DFT results

compound	space group	method	result
U4Re7Si6	Im-3m	r2SCAN meta-GGA	mean phonon frequency (U) 111 cm-1; mean phonon frequency (Re) 145 cm-1; mean phonon frequency (Si) 332 cm-1
C7H6P2	P21	r2SCAN+D3(BJ)	formation energy 0.04 eV/atom